We ran DFT (PBEsol) on Z phase (TaCrN) and found that its unit-cell volume (Z = 2) is 65.18 Å³.

When Zr4PdAg (Cmmm, orthorhombic) is calculated with rMS-RPBEl, the unit cell volume is 248.3 Å³ and the number of atoms in the cell is 12.